Simulation summary

O4 Sr1 Te1 in Pbcn, native oxygen interstitial (O_i) by HSE06 (remark: further charges may be stable) -> (+/0) defect level above the top of the valence band 1.84 eV, (+/0) defect level below the bottom of the conduction band 2.48 eV, (0/-) defect level above the top of the valence band 3.18 eV, (0/-) defect level below the bottom of the conduction band 1.14 eV, (-/2-) defect level above the top of the valence band 3.18 eV, (-/2-) defect level below the bottom of the conduction band 1.14 eV
antiperovskite Ca3BiN in Pm-3m, Nd on Ca's site by r2SCAN with HSE06 band edges (remark: 4f levels left out) -> (+/0) defect level above the top of the valence band 1.04 eV, (+/0) defect level below the bottom of the conduction band 0.01 eV
As2 Ca2 Mg1 in Cmc21, selenium incorporated on the arsenic sublattice (SeAs), 4a (0, 0.18, 0.75) by r2SCAN+rVV10 with HSE06 band edges -> (+/0) defect level above the top of the valence band 1.87 eV, (+/0) defect level below the bottom of the conduction band 0.02 eV
α-quartz SiO2, magnesium incorporated on the silicon sublattice next to arsenic incorporated on the silicon sublattice (MgSi–AsSi) by r²SCAN (remark: the host may rearrange around As_Si–Mg_Si(+1)) -> (+/0) defect level above the top of the valence band 0.39 eV
4H-SiC, iron interstitial (Fe_i) by HSE06 -> (2+/+) defect level above the top of the valence band 0.94 eV, (2+/+) defect level below the bottom of the conduction band 2.21 eV, (+/0) defect level above the top of the valence band 2.08 eV, (+/0) defect level below the bottom of the conduction band 1.06 eV, (0/-) defect level above the top of the valence band 2.59 eV, (0/-) defect level below the bottom of the conduction band 0.55 eV
Cd1 Cl3 Rb1 in Pnma, barium incorporated on the rubidium sublattice (BaRb) by r2SCAN+rVV10 with HSE06 band edges (remark: further charges may be stable) -> (+/0) defect level above the top of the valence band 4.14 eV, (+/0) defect level below the bottom of the conduction band 0.98 eV
I1 K1 O4 in I41/a, hydrogen interstitial (H_i) by HSE06 (remark: further charges may be stable) -> (+/-) defect level above the top of the valence band 2.86 eV, (+/-) defect level below the bottom of the conduction band 1.58 eV
hafnon (HfSiO4), phosphorus incorporated on the silicon sublattice (PSi) by PBE0 -> (+/-) defect level above the top of the valence band 6.12 eV
rocksaline MgMoN2, cobalt incorporated on the magnesium sublattice (CoMg) by HSE06 -> (0/-) defect level above the top of the valence band 1.04 eV, (0/-) defect level below the bottom of the conduction band 0.20 eV
Al4SnO7 in Pmn21, Nd on Sn's site by r2SCAN with HSE06 band edges (remark: further charges may be stable; 4f levels left out) -> (+/0) defect level above the top of the valence band 3.52 eV, (+/0) defect level below the bottom of the conduction band 1.15 eV
CrVO4-type InPO4, In-site Nd by r2SCAN with HSE06 band edges (remark: 4f levels left out) -> (+/0) defect level above the top of the valence band 0.85 eV, (+/0) defect level below the bottom of the conduction band 3.61 eV
chalcopyrite BeSiN2, beryllium on the silicon site (BeSi) by r2SCAN with HSE06 band edges -> (+/0) defect level above the top of the valence band 1.01 eV, (+/0) defect level below the bottom of the conduction band 3.86 eV, (-/2-) defect level above the top of the valence band 2.30 eV, (-/2-) defect level below the bottom of the conduction band 2.57 eV